Computed values

C₁₄H₁₄N₂S₃ (P1̄, triclinic)
functional: r2SCAN+rVV10
electron effective mass m*: 1.80 m0

Fr2KInBr6 (Fm-3m)
functional: r2SCAN+rVV10
electron effective mass m*: 0.45 m0

AgAuK₂S₂ (C2/m, monoclinic)
functional: HSE06
electron effective mass m*: 0.43 m0

ruthenium diselenide (C2/m, monoclinic)
functional: r2SCAN+rVV10
electron effective mass m*: 1.80 m0